DFT results

formula	space group	system	theory	result
tetragonal Sn2CdMgP4	I-4, #82	temp. 300 K	r2SCAN+rVV10	median free path (heat carriers) 310 nm; median speed (heat carriers) 2.3 km/s; median lifetime (heat carriers) 120 ps
monoclinic Zr4MnSe8	C2/m, #12	-	r2SCAN	states at the Fermi level per eV per atom of its element (Mn 3d) 0.20; states at the Fermi level per eV per atom of its element (Zr 4d) 0.78; states at the Fermi level per eV per atom of its element (Se 4p) 0.091
hexagonal aluminum monotelluride	P63/mmc, #194	-	r2SCAN+rVV10	density 4.09 g/cm³; cohesive energy 3.56 eV/atom
Cs2KZrOBr5	I4mm	-	HSE06	density 3.717 g/cm³; mean distance to the nearest neighbour 2.770 Å; lattice constant a 8.300 Å; lattice constant c 10.53 Å; mean distance from the Br site to its first shell of neighbours 2.753 Å